DFT results

DFT-r2SCAN run on Pd2Rh7Y3 in R-3m, no. 166 finished: principal EFG component Vzz at the Pd site = -3.98 ×10²¹ V/m², asymmetry parameter η of the Pd EFG tensor = 0.00, absolute value of eQV_zz/h at the palladium nucleus = 63.5 MHz, highest ν_NQR(Pd) = 19.0 MHz
DFT-r2SCAN run on Tc4LuGe2 in Cmmm, no. 65 finished: principal EFG component Vzz at the Lu site = -11.6 ×10²¹ V/m², asymmetry parameter η of the Lu EFG tensor = 0.23, absolute value of eQV_zz/h at the lutetium nucleus = 982 MHz, highest ν_NQR(Lu) = 209 MHz, principal EFG component Vzz at the Ge site = 3.33 ×10²¹ V/m², asymmetry parameter η of the Ge EFG tensor = 0.24
DFT-r2SCAN run on Na2SnB2O6 in R-3, no. 148 finished: principal EFG component Vzz at the B site = 2.80 ×10²¹ V/m², asymmetry parameter η of the B EFG tensor = 0.00, absolute value of eQV_zz/h at the boron nucleus = 2.75 MHz, highest ν_NQR(B) = 1.37 MHz, principal EFG component Vzz at the O site = -8.10 ×10²¹ V/m², asymmetry parameter η of the O EFG tensor = 0.96
r2SCAN+rVV10 run on C2H12FFeN6O8S2 in C2/c, no. 15 finished: principal EFG component Vzz at the Fe site = 3.40 ×10²¹ V/m², asymmetry parameter η of the Fe EFG tensor = 0.59, principal EFG component Vzz at the C site = 2.79 ×10²¹ V/m², asymmetry parameter η of the C EFG tensor = 0.06, principal EFG component Vzz at the S site = 2.81 ×10²¹ V/m², asymmetry parameter η of the S EFG tensor = 0.99